First-principles data

| Compound | Space group | Method | Net magnetic moment [μB/formula unit] |
|---|---|---|---|
| Ge28Sb3 | #160 | r2SCAN+rVV10 | 0.00 |
| TlCa2AsTe4 | #65 | r2SCAN+rVV10 | 0.00 |
| fluoroperovskite TlCaF3 | - | DFT-HSE06 | 0.00 |
| SrPt3As | P4mm | DFT-r2SCAN | 0.00 |